| crystal | space group | system | method | remark | result |
|---|---|---|---|---|---|
| BaIrP | P2₁3 | CB electrons | r2SCAN+SOC | The undoped crystal's own electrons and holes change the coefficient by 10 μV/K or more up to 10²¹ per cm³ at 300 K, up to 10²¹ at 600 K and up to 10²¹ at 900 K, and the second set's often at heavier doping and lower temperature too. Those values, of which some even have their sign reversed, hang on the overlap, and on giving electrons and holes the same relaxation time. r2SCAN can close a real gap. HSE06 gives these bands no gap | S at carrier concentration 1e+18 cm⁻³ and T = 300 K -1 uV/K; S at carrier concentration 1e+19 cm⁻³ and T = 300 K -1 uV/K; S at carrier concentration 1e+20 cm⁻³ and T = 300 K -1 uV/K; S at carrier concentration 1e+21 cm⁻³ and T = 300 K -1 uV/K |
| Tl₂PbP₂O₇ | R32 | - | r2SCAN+SOC | - | energy separation of the spin-split valence bands 0.00 meV; SOC-induced conduction-band spin splitting 37 meV |